Calculated properties

| formula | symmetry | case | theory | result |
|---|---|---|---|---|
| Ag2SiS3 | No. 14 | inner-shell 2p electrons of S atoms, reference: 2H-TaS2, in space group 194 | r2SCAN | core-level binding energy referenced to the VBM 161.55 eV; XPS chemical shift 0.74 eV; initial-state CLS 0.01 eV; final-state contribution to the core-level shift 0.72 eV |
| ScLiS2 | R-3m | - | PET-OMAD-S (machine-learned potential) | volume per atom 22 A^3/atom |
| potassium sodium antimonide K2NaSb | No. 194 | - | r2SCAN+rVV10 shifted to the HSE06 gap | calculated E_onset − Eg 0.18 eV; optical absorption edge at 10 μm⁻¹ (direct transitions only) 2.08 eV; absorption coefficient at 589 nm from direct transitions 12 per μm; ideal solar cell efficiency for a 0.5 μm thick absorber with direct absorption only 26.4 % |
| calcium gold phosphide Ca8AuP5 | No. 82 | - | r2SCAN | hole effective mass in the ab plane 1.4 m0; hole effective mass along the c axis 1.6 m0 |
| Cd2SeS | No. 115 | interstitial Se | HSE06 | E(+2/+1) - E_VBM 0.30 eV; E_CBM - E(+2/+1) 1.46 eV; E(+1/0) - E_VBM 0.50 eV; E_CBM - E(+1/0) 1.26 eV |
| W2Ta | Cmmm | - | HSEsol | lowest Γ-point phonon frequency excluding acoustic modes (imaginary reported as negative) 125.2 1/cm |
| Mg2Cd3Se5 | I-4m2 | In on Cd's site, site 4e at 0 0 0.2, in the growth that favours it most | r2SCAN+rVV10 with HSE06 band edges | defect formation energy E^f for a mid-gap Fermi level -0.34 eV |
| RbCuI2Br6 | No. 2 | - | r2SCAN+rVV10 | nearest-neighbour bond length d(Cu–Br) 2.32 Å; nearest-neighbour bond length d(I–Br) 2.62 Å; nearest-neighbour bond length d(Rb–Br) 3.49 Å |